NaBN2H6 [P21/c]
functional: r²SCAN
electron Frohlich coupling: 4.23
electron polaron binding: 187 meV
electron polaron mass: 3.8 m_e
hole Frohlich coupling: 14.0
mean longitudinal polar phonon: 41 meV

In2Ba7Se6F8 [C2/m, No. 12]
functional: r²SCAN
electron Frohlich coupling: 2.63
electron polaron binding: 66 meV
electron polaron mass: 0.74 m_e
hole Frohlich coupling: 5.11
hole polaron binding: 134 meV
mean longitudinal polar phonon: 24 meV

ordered Mg0.5Cd0.5S [I-42d, No. 122]
functional: r²SCAN
electron Frohlich coupling: 0.812
electron polaron binding: 34 meV
electron polaron mass: 0.28 m_e
hole Frohlich coupling: 1.88
hole polaron binding: 79 meV
mean longitudinal polar phonon: 41 meV

TaAl3Ca3Si2O14 [P321, No. 150]
functional: r²SCAN
electron Frohlich coupling: 8.22
mean longitudinal polar phonon: 58 meV

Ga3AsTe2Se [Cm, No. 8]
functional: r2SCAN+rVV10 and r2SCAN
electron Frohlich coupling: 0.209
electron polaron binding: 4.8 meV
electron polaron mass: 0.11 m_e
hole Frohlich coupling: 0.422
hole polaron binding: 10 meV
mean longitudinal polar phonon: 23 meV

ZnCaBaSe3 [Cmcm, No. 63]
functional: r2SCAN+rVV10 and r2SCAN
electron Frohlich coupling: 1.75
electron polaron binding: 39 meV
electron polaron mass: 0.62 m_e
hole Frohlich coupling: 2.10
hole polaron binding: 47 meV
hole polaron mass: 0.96 m_e

ZrAsO4 [Cm, No. 8]
functional: r²SCAN
electron Frohlich coupling: 2.95
electron polaron binding: 223 meV
hole Frohlich coupling: 5.17
hole polaron binding: 405 meV
mean longitudinal polar phonon: 72 meV

AgMgVO4 [I-4]
functional: r²SCAN
electron Frohlich coupling: 4.33
electron polaron binding: 221 meV
electron polaron mass: 7.7 m_e
mean longitudinal polar phonon: 48 meV